Computed values

[r2SCAN+rVV10] ZnGa (space group R-3m): net moment m per formula unit = 0.00 μ_B
[r2SCAN+D4] Sc2Te3 (scandium(III) telluride) (space group R-3m): total magnetic moment per formula unit = 0.00 μB
[r2SCAN+D3] Mo4BS8Br3 (space group P-6): magnetic moment = 0.00 μB/formula unit
[rVV10] CuFeBi (space group P4/nmm) (remark: another spin order may be lower): total magnetic moment = 2.44 μB/formula unit